First-principles data

GeAs2O4 (P21/c, #14), F substitutional on O, crystallographic site 4e, x/a = 0.17, y/b = 0.7, z/c = 0.52; r²SCAN with HSE06 band edges (remark: further charges may be stable); (+/0) charge transition level above the VBM: 1.82 eV; (+/0) charge transition level below the CBM: 2.16 eV; (0/-) charge transition level above the VBM: 2.44 eV; (0/-) charge transition level below the CBM: 1.54 eV
gamma-Mg2GeO4, interstitial Ge; HSE (remark: further charges may be stable); (4+/2+) charge transition level above the VBM: 2.01 eV; (4+/2+) charge transition level below the CBM: 3.21 eV; (2+/0) charge transition level above the VBM: 3.69 eV; (2+/0) charge transition level below the CBM: 1.53 eV
KAuSe (Cmcm, #63), N substitutional on Se; r²SCAN+rVV10 with HSE06 band edges; (0/-) charge transition level above the VBM: 1.64 eV; (0/-) charge transition level below the CBM: 1.10 eV
AgCd2AlO4 (I-42m, #121), antisite Cd on the Al sublattice; r²SCAN with HSE06 band edges; (0/-) charge transition level above the VBM: 1.07 eV; (0/-) charge transition level below the CBM: 0.29 eV
Ca4AsPO (I4mm, #107), Co substitutional on Ca, Wyckoff position 4b at (0, 0.5, 0.17); r²SCAN with HSE06 band edges (remark: further charges may be stable); (0/-) charge transition level above the VBM: 0.98 eV; (0/-) charge transition level below the CBM: 1.05 eV
RhGeTe (Pbca, #61), N substitutional on Te; HSE; (0/-) charge transition level above the VBM: 0.14 eV; (0/-) charge transition level below the CBM: 0.52 eV
YIn3S6 (P21/m), Tb on Y's site; r²SCAN with HSE06 band edges (remark: 4f levels left out); (2+/0) charge transition level above the VBM: 0.48 eV; (2+/0) charge transition level below the CBM: 1.50 eV
monoclinic HfO2 (P21/c, #14), complex formed by a N interstitial and a Si substitutional on Hf; HSE (remark: the host may rearrange around Si_Hf–N_i(-3)); (-/3-) charge transition level above the VBM: 3.65 eV; (-/3-) charge transition level below the CBM: 2.04 eV
alpha-TeO2 (P41212, #92), Al substitutional on Te; r²SCAN with HSE06 band edges (remark: further charges may be stable); (-/3-) charge transition level above the VBM: 3.68 eV; (-/3-) charge transition level below the CBM: 0.47 eV
tetragonal double perovskite Sr2GaSbO6, Si substitutional on Ga; r²SCAN with HSE06 band edges; (+/0) charge transition level above the VBM: 3.22 eV; (+/0) charge transition level below the CBM: 0.01 eV
MgGa4O7 (C2/c, #15), Cl substitutional on O, 8f (0.1, 0.24, 0.61); r²SCAN with HSE06 band edges; (+/-) charge transition level above the VBM: 4.12 eV; (+/-) charge transition level below the CBM: 0.38 eV
Cu2ZnSiS4 (Pmn21), Zn on Cu's site; HSE (remark: further charges may be stable); (+/-) charge transition level above the VBM: 2.48 eV; (+/-) charge transition level below the CBM: 0.19 eV
amorphous Hf12.5Al25O62.5, C interstitial, mean of the individual site values; HSE (remark: this method failed its lab check; a learned potential made the glass); (-/4-) charge transition level above the VBM: 4.02 eV; (-/4-) charge transition level below the CBM: 1.71 eV; (2+/2-) charge transition level above the VBM: 3.67 eV; (2+/2-) charge transition level below the CBM: 2.06 eV
monoclinic ZrO2 (P21/c), Sr on Zr's site; HSE (remark: the host may rearrange around Sr_Zr(0)); (0/2-) charge transition level above the VBM: 1.28 eV; (0/2-) charge transition level below the CBM: 3.93 eV
Mg2BrCl3 (R-3m, #166), H interstitial; r²SCAN+rVV10 with HSE06 band edges; (+/0) charge transition level above the VBM: 3.69 eV; (+/0) charge transition level below the CBM: 2.83 eV; (0/-) charge transition level above the VBM: 3.90 eV; (0/-) charge transition level below the CBM: 2.62 eV
MgO (Fm-3m, #225), complex formed by a Mg monovacancy and a Li substitutional on Mg; r²SCAN; (0/-) charge transition level above the VBM: 0.24 eV; (-/2-) charge transition level above the VBM: 0.70 eV; (2-/3-) charge transition level above the VBM: 1.21 eV
w-AlN, complex formed by interstitial N and an O substitutional on N; r²SCAN (remark: O_N–N_i(+3) is lower with its parts further apart; the host may rearrange around O_N–N_i(+3); O_N–N_i(+2) is lower with its parts further apart; the host may rearrange around O_N–N_i(+2)); (3+/2+) charge transition level above the VBM: -0.59 eV
Li2TaNbO6 (R3, #146), Tm substitutional on Li, Wyckoff site 3a, x = 0, y = 0, z = 0; r²SCAN with HSE06 band edges (remark: further charges may be stable; 4f levels left out); (2+/+) charge transition level above the VBM: 4.29 eV
zircon-type LuVO4 (I41/amd, #141), Si substitutional on vanadium; HSE (remark: further charges may be stable); (0/-) charge transition level above the VBM: 0.94 eV; (0/-) charge transition level below the CBM: 3.54 eV
amorphous Si40N40O20, C interstitial, mean of the individual site values; HSE (remark: this method failed its lab check in oxides; a learned potential made the glass); (2+/+) charge transition level above the VBM: 1.46 eV; (2+/+) charge transition level below the CBM: 3.22 eV; (+/0) charge transition level above the VBM: 0.92 eV; (+/0) charge transition level below the CBM: 3.77 eV; (0/-) charge transition level above the VBM: 2.89 eV; (0/-) charge transition level below the CBM: 1.80 eV
bixbyite Y2O3, C substitutional on Y, 24d site (0.28, 0, 0.25); DD-RSH-CAM; (+/-) charge transition level above the VBM: 4.81 eV; (+/-) charge transition level below the CBM: 2.24 eV; (-/2-) charge transition level above the VBM: 6.36 eV; (-/2-) charge transition level below the CBM: 0.70 eV; (2-/3-) charge transition level above the VBM: 6.48 eV; (2-/3-) charge transition level below the CBM: 0.57 eV
4H-ZnS (P63mc), S on Zn's site, site 2b at 1/3 2/3 0.25; DD-RSH-CAM; (2+/+) charge transition level above the VBM: 0.66 eV; (2+/+) charge transition level below the CBM: 3.46 eV; (+/0) charge transition level above the VBM: 1.19 eV; (+/0) charge transition level below the CBM: 2.94 eV; (0/-) charge transition level above the VBM: 2.53 eV; (0/-) charge transition level below the CBM: 1.59 eV
Hf2RuPdBi2 (I-42d), Sn on Bi's site; HSE; (0/-) charge transition level above the VBM: 0.00 eV; (0/-) charge transition level below the CBM: 0.55 eV
akimotoite (MgSiO3), interstitial O; r²SCAN with HSE06 band edges (remark: further charges may be stable); (+/0) charge transition level above the VBM: 1.52 eV; (+/0) charge transition level below the CBM: 6.61 eV; (0/2-) charge transition level above the VBM: 4.84 eV; (0/2-) charge transition level below the CBM: 3.29 eV
Ag2GaAlSe4 (I-4, #82), H interstitial; HSE; (+/-) charge transition level above the VBM: 1.44 eV; (+/-) charge transition level below the CBM: 0.44 eV
Ba2(BO3)Br (P-3m1, #164), Si substitutional on B; r²SCAN with HSE06 band edges; (+/0) charge transition level above the VBM: 2.94 eV; (+/0) charge transition level below the CBM: 1.95 eV; (0/-) charge transition level above the VBM: 3.68 eV; (0/-) charge transition level below the CBM: 1.21 eV
GaAl2N3 (Cc, #9), N monovacancy, Wyckoff site 4a, x = 0.37, y = 0.41, z = 0.12; r²SCAN with HSE06 band edges; (0/-) charge transition level above the VBM: 4.07 eV; (0/-) charge transition level below the CBM: 0.49 eV
CaY2O4 (Cmcm, #63), O monovacancy, crystallographic site 4c, frac. coords. [0, 0.47, 0.25]; DD-RSH-CAM (remark: further charges may be stable); (2+/+) charge transition level above the VBM: 3.99 eV; (2+/+) charge transition level below the CBM: 2.19 eV; (+/0) charge transition level above the VBM: 5.28 eV; (+/0) charge transition level below the CBM: 0.90 eV
V2WO8 (Cm, #8), N substitutional on O, Wyckoff site 2a, x = 0.9, y = 0, z = 0.11; HSE; (0/-) charge transition level above the VBM: 1.77 eV; (0/-) charge transition level below the CBM: 0.90 eV
Mg2CdZnO4 (I-42m, #121), Mg monovacancy; r²SCAN with HSE06 band edges; (-/2-) charge transition level above the VBM: 2.05 eV; (-/2-) charge transition level below the CBM: 0.94 eV
Y2Hf2O5Se2 (I4/mmm, #139), Se monovacancy; HSE (remark: further charges may be stable); (2+/+) charge transition level above the VBM: 1.59 eV; (2+/+) charge transition level below the CBM: 1.51 eV; (+/0) charge transition level above the VBM: 2.19 eV; (+/0) charge transition level below the CBM: 0.90 eV
4H-SiC (P63mc, #186), complex formed by a vanadium substitutional on Si and a F substitutional on C; HSE (remark: at or just beyond a band edge in HSE06); (-/2-) charge transition level above the VBM: 3.14 eV; (-/2-) charge transition level below the CBM: 0.00 eV